First-principles data

DFT-PBE run on In2Ga4As3N3 (Cm) finished: conventional cell volume = 445.7 Å³, number of formula units Z = 2
DFT-PBE run on ScLuTi2O6 (P-3m1) finished: conventional cell volume (Z = 1) = 120.5 Å³, volume per atom = 12.05 Å³